compound & space group & method & volume of the conventional unit cell [Å³] & number of atoms in the cell \\
\hline
Ti₃BeBO & Cmcm, No. 63 & DFT (PBE) & 264.0 & 24 \\